Simulation summary

1. GaBa2SiP in P21/m: r2SCAN+rVV10 zz component of the P electric-field-gradient tensor in its principal axis system -4.90 ×10²¹ V/m², asymmetry parameter of the electric field gradient at P 0.84
2. Na3PSe3S in R3c: r²SCAN zz component of the Se electric-field-gradient tensor in its principal axis system 48.0 ×10²¹ V/m², asymmetry parameter of the electric field gradient at Se 0.05, zz component of the S electric-field-gradient tensor in its principal axis system 20.1 ×10²¹ V/m², asymmetry parameter of the electric field gradient at S 0.00, absolute value of the nuclear quadrupole coupling constant of sulfur 33.7 MHz, highest pure quadrupole resonance frequency of sulfur 16.8 MHz
3. VTlRb2Se4 in I-42m: r2SCAN+rVV10 zz component of the Rb electric-field-gradient tensor in its principal axis system -6.11 ×10²¹ V/m², asymmetry parameter of the electric field gradient at Rb 0.48, absolute value of the nuclear quadrupole coupling constant of rubidium 19.7 MHz, highest pure quadrupole resonance frequency of rubidium 10.2 MHz, zz component of the Tl electric-field-gradient tensor in its principal axis system -13.6 ×10²¹ V/m², asymmetry parameter of the electric field gradient at Tl 0.00
4. GaPbKTe3 in Cmcm: r2SCAN+rVV10 zz component of the Ga electric-field-gradient tensor in its principal axis system -6.60 ×10²¹ V/m², asymmetry parameter of the electric field gradient at Ga 0.50, absolute value of the nuclear quadrupole coupling constant of gallium 27.3 MHz, highest pure quadrupole resonance frequency of gallium 14.2 MHz